DFT results

We ran SG4 on a neutral Mg-on-Ca antisite in Ca4Mg (space group I4/m) (25-atom cell) and found that its density of states within about 0.4 eV of the Fermi level is 1.110 states/eV per atom.

We ran rev-vdW-DF2 on a neutral native S interstitial (S_i) in Mo3SSe7Ta (space group #156) (36-atom cell) and found that its density of states within about 0.4 eV of the Fermi level is 0.292 states/eV per atom.